First-principles data

DFT-r2SCAN gives CaZn9Si2 (I4_1/amd) a unit cell volume of 762.2 Å³ and a number of atoms in the cell of 48.
vdW-DF2 gives MgB4 (Pnma) a unit cell volume (20 atoms) of 182.0 Å³.
r²SCAN+SOC gives ZrPtGa (P6_3/mmc) a conventional cell volume of 102.6 Å³ and a number of atoms in the cell of 6.
DFT (LDA) predicts that HfSeH2 (R3m) has a cell volume V (hexagonal axes, 12 atoms) of 136.1 Å³ and a volume per atom of 11.34 Å³.
r²SCAN+rVV10 gives Sr2Ca3PbS6 (C2/m) a unit cell volume of 596.9 Å³ and a number of atoms in the cell of 24.
DFT-PBE gives Cu2ZnSnSe4 (I-42m) a unit cell volume (Z = 2) of 383.0 Å³.
DFT-r2SCAN gives Hf4Sb3 (I-43d) a volume of the unit cell of 625.5 Å³, a number of atoms in the cell of 28 and a volume per atom of 22.34 Å³.
DFT-r2SCAN gives Ti4CN (Imma) a cell volume (Z = 4) of 308.2 Å³.